{"formula": "tetragonal PbTiO3", "sg": "P4mm", "xc": "DFT (PBE)", "remark": "doubtful: it relaxed to a cell whose proportions differ from the given one's by over 8%", "unit-cell volume [Å³]": 70.08, "number of formula units Z": 1}
{"formula": "La4Fe7Si6", "sg": "No. 229", "xc": "DFT (PBE)", "unit cell volume (Z = 2) [Å³]": 592.6}
{"formula": "Cs2Ir5O10", "sg": "No. 2", "xc": "r2SCAN meta-GGA", "unit cell volume [Å³]": 292.2, "number of atoms in the cell": 17}
{"formula": "Hf6RuPb2", "sg": "No. 189", "xc": "r2SCAN meta-GGA", "unit cell volume [Å³]": 195.0, "number of atoms in the cell": 9}